Calculated properties

Ru3Y2Ge5 (Ibam) / r2SCAN + SOC (remark: The undoped crystal's own electrons and holes change the coefficient by 10 μV/K or more up to 10²⁰ per cm³ at 300 K, up to 10²¹ at 600 K and up to 10²¹ at 900 K, and the second set's often at heavier doping and lower temperature too. Those values hang on the overlap, and on giving electrons and holes the same relaxation time. HSE06 gives these bands no gap) / relaxation-time-normalized electrical conductivity of the undoped crystal parallel to the c axis at 300 K: 69 ×10¹⁸ per Ω m s / relaxation-time-normalized electrical conductivity of the undoped crystal parallel to the c axis at 600 K: 81 ×10¹⁸ per Ω m s / relaxation-time-normalized electrical conductivity of the undoped crystal parallel to the c axis at 900 K: 87 ×10¹⁸ per Ω m s
InHg2AgS4 (I-42m) / r2SCAN + SOC (remark: The undoped crystal's own electrons and holes change the coefficient by 10 μV/K or more up to 10¹⁹ per cm³ at 600 K and up to 10²⁰ at 900 K, and the second set's often at heavier doping and lower temperature too. Those values, of which some even have their sign reversed, hang on the gap, and on giving electrons and holes the same relaxation time. r2SCAN usually makes a gap too narrow. HSE06 gives these bands a gap of 0.90 eV) / intrinsic conductivity normalised by the relaxation time τ at 300 K: 0.011 ×10¹⁸ per Ω m s / intrinsic conductivity normalised by the relaxation time τ at 600 K: 0.32 ×10¹⁸ per Ω m s / intrinsic conductivity normalised by the relaxation time τ at 900 K: 1.2 ×10¹⁸ per Ω m s
Y4C7 (P21/c) / r2SCAN + SOC (remark: The undoped crystal's own electrons and holes change the coefficient by 10 μV/K or more up to 10¹⁹ per cm³ at 300 K, up to 10²⁰ at 600 K and up to 10²⁰ at 900 K, and the second set's often at heavier doping and lower temperature too. Those values, of which some even have their sign reversed, hang on the gap, and on giving electrons and holes the same relaxation time. r2SCAN usually makes a gap too narrow. HSE06 gives these bands a gap of 0.33 eV) / intrinsic conductivity normalised by the relaxation time τ at 300 K: 0.63 ×10¹⁸ per Ω m s / intrinsic conductivity normalised by the relaxation time τ at 600 K: 2.5 ×10¹⁸ per Ω m s / intrinsic conductivity normalised by the relaxation time τ at 900 K: 5.1 ×10¹⁸ per Ω m s
Ga2TeSe2 (I41md) / r2SCAN + SOC / intrinsic conductivity normalised by the relaxation time τ at 900 K: 6.3e-05 ×10¹⁸ per Ω m s
Au3Y3Sb4 (I-43d) / r2SCAN + SOC (remark: The undoped crystal's own electrons and holes change the coefficient by 10 μV/K or more up to 10¹⁸ per cm³ at 600 K and up to 10¹⁹ at 900 K, and the second set's often at heavier doping and lower temperature too. Those values, of which some even have their sign reversed, hang on the gap, and on giving electrons and holes the same relaxation time. r2SCAN usually makes a gap too narrow. HSE06 gives these bands a gap of 0.86 eV) / intrinsic conductivity normalised by the relaxation time τ at 600 K: 0.014 ×10¹⁸ per Ω m s / intrinsic conductivity normalised by the relaxation time τ at 900 K: 0.24 ×10¹⁸ per Ω m s
BiInS2 (C2/c) / r2SCAN + SOC (remark: The undoped crystal's own electrons and holes change the coefficient by 10 μV/K or more up to 10²¹ per cm³ at 300 K, up to 10²¹ at 600 K and up to 10²¹ at 900 K, and the second set's often at heavier doping and lower temperature too. Those values, of which some even have their sign reversed, hang on the overlap, and on giving electrons and holes the same relaxation time. r2SCAN can close a real gap. HSE06 gives these bands no gap) / intrinsic conductivity normalised by the relaxation time τ at 300 K: 240 ×10¹⁸ per Ω m s / intrinsic conductivity normalised by the relaxation time τ at 600 K: 240 ×10¹⁸ per Ω m s / intrinsic conductivity normalised by the relaxation time τ at 900 K: 240 ×10¹⁸ per Ω m s
CuGeIrS4 (Imma) / r2SCAN + SOC (remark: The undoped crystal's own electrons and holes change the coefficient by 10 μV/K or more up to 10¹⁹ per cm³ at 900 K, and the second set's often at heavier doping and lower temperature too. Those values, of which some even have their sign reversed, hang on the gap, and on giving electrons and holes the same relaxation time. r2SCAN usually makes a gap too narrow. HSE06 gives these bands a gap of 1.37 eV) / intrinsic conductivity normalised by the relaxation time τ at 600 K: 0.0032 ×10¹⁸ per Ω m s / intrinsic conductivity normalised by the relaxation time τ at 900 K: 0.077 ×10¹⁸ per Ω m s
HgAg2SiSe2S2 (C2) / r2SCAN + SOC (remark: The undoped crystal's own electrons and holes change the coefficient by 10 μV/K or more up to 10¹⁸ per cm³ at 600 K and up to 10¹⁹ at 900 K, and the second set's often at heavier doping and lower temperature too. Those values, of which some even have their sign reversed, hang on the gap, and on giving electrons and holes the same relaxation time. r2SCAN usually makes a gap too narrow. HSE06 gives these bands a gap of 1.25 eV) / intrinsic conductivity normalised by the relaxation time τ at 600 K: 0.012 ×10¹⁸ per Ω m s / intrinsic conductivity normalised by the relaxation time τ at 900 K: 0.16 ×10¹⁸ per Ω m s
NiLa4O8 (Cmmm) / r2SCAN+U + SOC (remark: The undoped crystal's own electrons and holes change the coefficient by 10 μV/K or more up to 10¹⁹ per cm³ at 900 K, and the second set's often at heavier doping and lower temperature too. Those values hang on the gap, and on giving electrons and holes the same relaxation time. HSE06 gives these bands a gap of 2.18 eV) / undoped electrical conductivity over relaxation time along the a axis at 600 K: 0.00037 ×10¹⁸ per Ω m s / undoped electrical conductivity over relaxation time along the a axis at 900 K: 0.019 ×10¹⁸ per Ω m s / relaxation-time-normalized electrical conductivity of the undoped crystal parallel to the b axis at 600 K: 0.00025 ×10¹⁸ per Ω m s / relaxation-time-normalized electrical conductivity of the undoped crystal parallel to the b axis at 900 K: 0.012 ×10¹⁸ per Ω m s / relaxation-time-normalized electrical conductivity of the undoped crystal parallel to the c axis at 600 K: 0.00011 ×10¹⁸ per Ω m s / relaxation-time-normalized electrical conductivity of the undoped crystal parallel to the c axis at 900 K: 0.0060 ×10¹⁸ per Ω m s
Ni3Ti-type Pt3Zr / r2SCAN + SOC (remark: The undoped crystal's own electrons and holes change the coefficient by 10 μV/K or more up to 10²⁰ per cm³ at 300 K, up to 10²¹ at 600 K and up to 10²¹ at 900 K, and the second set's often at heavier doping and lower temperature too. Those values, of which some even have their sign reversed, hang on the overlap, and on giving electrons and holes the same relaxation time. HSE06 gives these bands no gap) / undoped electrical conductivity over relaxation time along the a axis at 300 K: 57 ×10¹⁸ per Ω m s / undoped electrical conductivity over relaxation time along the a axis at 600 K: 58 ×10¹⁸ per Ω m s / undoped electrical conductivity over relaxation time along the a axis at 900 K: 59 ×10¹⁸ per Ω m s / relaxation-time-normalized electrical conductivity of the undoped crystal parallel to the c axis at 300 K: 110 ×10¹⁸ per Ω m s / relaxation-time-normalized electrical conductivity of the undoped crystal parallel to the c axis at 600 K: 110 ×10¹⁸ per Ω m s / relaxation-time-normalized electrical conductivity of the undoped crystal parallel to the c axis at 900 K: 110 ×10¹⁸ per Ω m s
BiSrS2F (P4/nmm) / HSE06 + SOC / intrinsic conductivity normalised by the relaxation time τ at 600 K: 0.024 ×10¹⁸ per Ω m s / intrinsic conductivity normalised by the relaxation time τ at 900 K: 0.33 ×10¹⁸ per Ω m s
Au3CsS2 (P-3m1) / r2SCAN + SOC / undoped electrical conductivity over relaxation time along the a axis at 900 K: 5.1e-05 ×10¹⁸ per Ω m s / relaxation-time-normalized electrical conductivity of the undoped crystal parallel to the c axis at 900 K: 2.5e-05 ×10¹⁸ per Ω m s
alpha-As2Te3 (C2/m) / HSE06 + SOC / intrinsic conductivity normalised by the relaxation time τ at 300 K: 3.9e-05 ×10¹⁸ per Ω m s / intrinsic conductivity normalised by the relaxation time τ at 600 K: 0.030 ×10¹⁸ per Ω m s / intrinsic conductivity normalised by the relaxation time τ at 900 K: 0.37 ×10¹⁸ per Ω m s
NiCuSbS3 (P212121) / r2SCAN + SOC (remark: The undoped crystal's own electrons and holes change the coefficient by 10 μV/K or more up to 10¹⁹ per cm³ at 600 K and up to 10²⁰ at 900 K, and the second set's often at heavier doping and lower temperature too. Those values hang on the gap, and on giving electrons and holes the same relaxation time. r2SCAN usually makes a gap too narrow) / relaxation-time-normalized electrical conductivity of the undoped crystal parallel to the c axis at 300 K: 0.00028 ×10¹⁸ per Ω m s / relaxation-time-normalized electrical conductivity of the undoped crystal parallel to the c axis at 600 K: 0.11 ×10¹⁸ per Ω m s / relaxation-time-normalized electrical conductivity of the undoped crystal parallel to the c axis at 900 K: 0.97 ×10¹⁸ per Ω m s
YP5 (P21/m) / r2SCAN + SOC (remark: The undoped crystal's own electrons and holes change the coefficient by 10 μV/K or more up to 10¹⁹ per cm³ at 600 K and up to 10²⁰ at 900 K, and the second set's often at heavier doping and lower temperature too. Those values, of which some even have their sign reversed, hang on the gap, and on giving electrons and holes the same relaxation time. r2SCAN usually makes a gap too narrow. HSE06 gives these bands a gap of 0.70 eV) / σ/τ (undoped, best-conducting axis, 300 K): 0.0032 ×10¹⁸ per Ω m s / σ/τ (undoped, best-conducting axis, 600 K): 0.22 ×10¹⁸ per Ω m s / σ/τ (undoped, best-conducting axis, 900 K): 1.2 ×10¹⁸ per Ω m s / σ_2/τ (undoped, 300 K): 0.0022 ×10¹⁸ per Ω m s / σ_2/τ (undoped, 600 K): 0.14 ×10¹⁸ per Ω m s / σ_2/τ (undoped, 900 K): 0.74 ×10¹⁸ per Ω m s
B2CS (I-42d) / r2SCAN + SOC / intrinsic conductivity normalised by the relaxation time τ at 900 K: 0.00045 ×10¹⁸ per Ω m s
CaSr2As2 (Ibam) / HSE06 + SOC / undoped electrical conductivity over relaxation time along the a axis at 900 K: 0.00019 ×10¹⁸ per Ω m s / relaxation-time-normalized electrical conductivity of the undoped crystal parallel to the b axis at 900 K: 0.00020 ×10¹⁸ per Ω m s / relaxation-time-normalized electrical conductivity of the undoped crystal parallel to the c axis at 900 K: 0.00024 ×10¹⁸ per Ω m s
Ta2MgS4 (Imm2) / r2SCAN + SOC (remark: The undoped crystal's own electrons and holes change the coefficient by 10 μV/K or more up to 10¹⁸ per cm³ at 300 K, up to 10¹⁹ at 600 K and up to 10²⁰ at 900 K, and the second set's often at heavier doping and lower temperature too. Those values, of which some even have their sign reversed, hang on the gap, and on giving electrons and holes the same relaxation time. r2SCAN usually makes a gap too narrow. HSE06 gives these bands a gap of 0.48 eV) / relaxation-time-normalized electrical conductivity of the undoped crystal parallel to the c axis at 300 K: 0.013 ×10¹⁸ per Ω m s / relaxation-time-normalized electrical conductivity of the undoped crystal parallel to the c axis at 600 K: 0.41 ×10¹⁸ per Ω m s / relaxation-time-normalized electrical conductivity of the undoped crystal parallel to the c axis at 900 K: 1.8 ×10¹⁸ per Ω m s
ordered Sn0.5Si0.5Se2 (P-42c) / HSE06 + SOC / undoped electrical conductivity over relaxation time along the a axis at 900 K: 0.0063 ×10¹⁸ per Ω m s / relaxation-time-normalized electrical conductivity of the undoped crystal parallel to the c axis at 900 K: 0.0065 ×10¹⁸ per Ω m s
FeAs4 (C2/m) / r2SCAN + SOC (remark: The undoped crystal's own electrons and holes change the coefficient by 10 μV/K or more up to 10¹⁸ per cm³ at 300 K, up to 10¹⁹ at 600 K and up to 10²⁰ at 900 K, and the second set's often at heavier doping and lower temperature too. Those values hang on the gap, and on giving electrons and holes the same relaxation time. r2SCAN usually makes a gap too narrow. HSE06 gives these bands a gap of 0.66 eV) / smallest principal value of intrinsic σ/τ at 300 K: 0.0073 ×10¹⁸ per Ω m s / smallest principal value of intrinsic σ/τ at 600 K: 0.20 ×10¹⁸ per Ω m s / smallest principal value of intrinsic σ/τ at 900 K: 1.0 ×10¹⁸ per Ω m s
HgCdS2 (Pmn21) / r2SCAN + SOC (remark: The undoped crystal's own electrons and holes change the coefficient by 10 μV/K or more up to 10¹⁸ per cm³ at 600 K and up to 10¹⁹ at 900 K, and the second set's often at heavier doping and lower temperature too. Those values, of which some even have their sign reversed, hang on the gap, and on giving electrons and holes the same relaxation time. r2SCAN usually makes a gap too narrow. HSE06 gives these bands a gap of 1.25 eV) / intrinsic conductivity normalised by the relaxation time τ at 600 K: 0.0078 ×10¹⁸ per Ω m s / intrinsic conductivity normalised by the relaxation time τ at 900 K: 0.12 ×10¹⁸ per Ω m s
Y3Ag3SnS8 (R-3m) / HSE06 + SOC / undoped electrical conductivity over relaxation time along the a axis at 600 K: 0.00038 ×10¹⁸ per Ω m s / undoped electrical conductivity over relaxation time along the a axis at 900 K: 0.021 ×10¹⁸ per Ω m s / relaxation-time-normalized electrical conductivity of the undoped crystal parallel to the c axis at 600 K: 0.00019 ×10¹⁸ per Ω m s / relaxation-time-normalized electrical conductivity of the undoped crystal parallel to the c axis at 900 K: 0.0094 ×10¹⁸ per Ω m s
Sc2Se3 (R-3) / r2SCAN + SOC (remark: The undoped crystal's own electrons and holes change the coefficient by 10 μV/K or more up to 10¹⁸ per cm³ at 900 K, and the second set's often at heavier doping and lower temperature too. Those values hang on the gap, and on giving electrons and holes the same relaxation time. r2SCAN usually makes a gap too narrow. HSE06 gives these bands a gap of 1.68 eV) / undoped electrical conductivity over relaxation time along the a axis at 600 K: 0.00019 ×10¹⁸ per Ω m s / undoped electrical conductivity over relaxation time along the a axis at 900 K: 0.013 ×10¹⁸ per Ω m s / relaxation-time-normalized electrical conductivity of the undoped crystal parallel to the c axis at 600 K: 6.9e-05 ×10¹⁸ per Ω m s / relaxation-time-normalized electrical conductivity of the undoped crystal parallel to the c axis at 900 K: 0.0052 ×10¹⁸ per Ω m s
InAsSe (Pnma) / HSE06 + SOC / relaxation-time-normalized electrical conductivity of the undoped crystal parallel to the b axis at 600 K: 9.5e-05 ×10¹⁸ per Ω m s / relaxation-time-normalized electrical conductivity of the undoped crystal parallel to the b axis at 900 K: 0.0097 ×10¹⁸ per Ω m s / relaxation-time-normalized electrical conductivity of the undoped crystal parallel to the c axis at 600 K: 6.7e-05 ×10¹⁸ per Ω m s / relaxation-time-normalized electrical conductivity of the undoped crystal parallel to the c axis at 900 K: 0.0059 ×10¹⁸ per Ω m s